When MnTa35N18 (space group Cm) is calculated with r²SCAN, the volume of the unit cell is 1431 Å³ and the number of atoms in the cell is 108.

When Sr3Sc4O8 (space group R-3m) is calculated with r²SCAN, the volume of the conventional unit cell (hexagonal axes) is 622.4 Å³ and the number of atoms in the cell is 45.

We ran r²SCAN on TiNbNi2Zn2 (space group P-3m1) and found that its cell volume (Z = 1) is 80.41 Å³.

We ran LDA on ZrNBr (space group Pmmn) and found that its volume of the conventional unit cell is 122.1 Å³ and its number of formula units Z is 2.

We ran PBE+D3(BJ) on indium(II) telluride (space group R3m) and found that its unit-cell volume (hexagonal axes) is 422.1 Å³ and its number of atoms in the cell is 12.

When CaRhSn5 (space group P4/mmm) is calculated with HSE06, the unit cell volume (Z = 1) is 169.2 Å³.

We ran r²SCAN on Sr3Zn6Ga2Ge4 (space group I4/mmm) and found that its unit-cell volume (Z = 2) is 604.5 Å³.

We ran r²SCAN on Nb3Mn (space group Cmcm) and found that its unit cell volume is 268.8 Å³ and its number of formula units Z is 4.

When Li3CrH6 (space group C2/m) is calculated with HSEsol, the volume of the conventional unit cell (20 atoms) is 161.5 Å³.

When PbTbCuSe3 (space group Pnma) is calculated with r²SCAN, the volume of the conventional unit cell is 586.6 Å³ and the number of formula units Z is 4.

We ran r²SCAN on Na2Zn2S3 (space group C2/c) and found that its volume of the unit cell (56 atoms) is 1138 Å³ and its volume per atom is 20.32 Å³.

When ZrTiMoC (space group P-6m2) is calculated with PBEsol, the cell volume V is 116.3 Å³ and the number of atoms in the cell is 8.